Simulation summary

## intermetallic PtNi3Al4 (Cmmm)
PBEsol+DMFT results
electronic heat capacity coefficient γ: 8.088 mJ/(mol K²)

## BaScCuTe3 (Cmcm)
PET-OMAD-S (machine-learned potential) results
lowest optical phonon at the zone centre (negative if imaginary): 41.99 cm⁻¹
mean linear thermal expansion coefficient at 300 K: 17.93 10⁻⁶/K
mean Grüneisen parameter at 300 K: 1.549
heat capacity at constant pressure at 300 K: 149.22 J/(mol K)
entropy at 298.15 K: 264.30 J/(mol K)

## Ru2NiSi (P4/mmm)
r2SCAN meta-GGA results
energy above hull: 63 meV/atom
cohesive energy: 5.81 eV/atom
states at Fermi level: 0.53 per eV per atom
unenhanced Sommerfeld coefficient: 4.96 mJ/(mol K²)
density: 9.88 g/cm³

## intermetallic Ca2Ir3PdGa4 (P-4m2)
r2SCAN meta-GGA results
energy above hull: 0.0 meV/atom
cohesive energy: 4.81 eV/atom
states at Fermi level: 0.35 per eV per atom
unenhanced Sommerfeld coefficient: 8.3 mJ/(mol K²)
density: 9.50 g/cm³
formation energy with spin-orbit coupling: -0.687 eV/atom